compound  symmetry  method  formation energy [eV per atom]
Rb3Ca(PO4)2  C2/m  r2SCAN  -2.5